## Ba3Br2O5Sc2 (space group #139)
r2SCAN+rVV10 results
bulk modulus: 67 GPa

## Ba3B2Sn3O12 (space group P-62m)
SevenNet-0 (machine-learned potential) results
bulk modulus: 123 GPa

## Ba3Mn2RuO9 (space group C2/m)
r2SCAN+U results
bulk modulus: 107 GPa

## BaMgF4 (space group Cmcm)
r2SCAN+rVV10 results
bulk modulus: 64 GPa
measured: BaMgF4 (orthorhombic, Cmc21): bulk modulus = 60.65 GPa (293 K, adiabatic, Hill average of measured single-crystal constants, ultrasonic pulse)

## double perovskite Ba2NiO6Os
r2SCAN+U results
bulk modulus: 146 GPa

## Bi2Pd6Sn (space group #107)
r2SCAN+rVV10 results
bulk modulus: 110 GPa

## B2CaH16N4 (space group #12)
r2SCAN+rVV10 results
bulk modulus: 21 GPa

## PdSc5Zn4 (space group #123)
r2SCAN results
bulk modulus: 88 GPa